Simulation summary

AlBP2 in P-4m2, #115 by PBE (remark: doubtful: the cell and its end members may not have kept one structure) → mixing energy relative to BP and AlP in the F-43m structure 265.1 meV per atom
scandium tantalate (ScTaO4) in P2/c, #13, at 10 GPa by RPBE → computed electronic band gap 4.19 eV
NaSnSb in P63mc, #186 by r2SCAN+rVV10 → m*_DOS,e 0.78 m0, electron effective mass in the lightest direction 0.21 m0, effective electron mass mn* in the direction of largest mass 0.31 m0, vertical energy gap from the conduction band edge to the next band up 1.33 eV, DOS effective mass md* for holes 2.75 m0, lowest hole effective mass in any crystal direction 0.14 m0
Ti3B2C2 in R-3m, #166 by r2SCAN → atomic volume 9.5 A^3/atom